Computed values

formula, space group, theory, mean Bader charge (Ba) [e], mean Bader charge (Bi) [e], mean Bader charge (S) [e]
Bi2BaS4, "Cmcm, No. 63", r²SCAN+rVV10, 1.49, 1.39, -1.07